Simulation summary

* Tb2ErTm3 (C2/c), neutral Er vacancy, Er-rich: r2SCAN change in total magnetization ΔM (4f moments not counted) 0.5 μ_B